First-principles data

ZrMo2O8 [Pmn21], +2% uniaxial strain along [001] / r2SCAN / longest center-to-vertex distance in the Mo coordination polyhedron: 1.810 Å / average lateral strain: -0.574 %